First-principles data

Hf₅NbC₆ [C2/m]
functional: PET-OMAD-S (machine-learned potential)
conventional cell volume: 287.9 Å³
number of formula units Z: 2

PtCo₂Pd₅ [Pm]
functional: PBEsol
volume of the unit cell: 109.8 Å³
number of atoms in the cell: 8
volume per atom: 13.73 Å³

Li₂CaI₄ [Cmmm]
functional: PET-OMAD-S+D3(BJ) (machine-learned potential)
unit-cell volume (14 atoms): 404.8 Å³

LaY₄N₅ [R-3m]
functional: r2SCAN
volume of the unit cell (hexagonal axes, Z = 3): 462.2 Å³

MoPt2-type VPt₂
functional: LDA
cell volume (Z = 2): 83.12 Å³
volume per atom: 13.85 Å³

Ta₂Se [P4/nmm]
functional: r²SCAN+D3(BJ)
unit cell volume (Z = 2): 112.1 Å³

V₄Mo₃Al [R3m]
functional: r2SCAN
unit cell volume (hexagonal axes): 344.4 Å³
number of atoms in the cell: 24

AuCuInGaTe₄ [I-4]
functional: PBE0
unit cell volume: 482.6 Å³
number of atoms in the cell: 16
volume per atom: 30.16 Å³

Zn₃Se₂Te [Imm2]
functional: r2SCAN
conventional cell volume (12 atoms): 295.0 Å³
volume per atom: 24.58 Å³

Sr₄PSbCl₂ [P2/m]
functional: TM
unit cell volume (8 atoms): 252.4 Å³
volume per atom: 31.55 Å³

SiO₂ [Ima2]
functional: non-SCC DFTB (tight binding)
unit-cell volume (Z = 8): 402.6 Å³
volume per atom: 16.78 Å³

NaMnPd₂O₆ [Cmcm]
functional: r²SCAN+U
unit cell volume: 538.0 Å³
number of formula units Z: 4